According to DFT-PBE, cubic thallium [Fm-3m, #225] has a unit cell volume (4 atoms) of 124.4 Å³.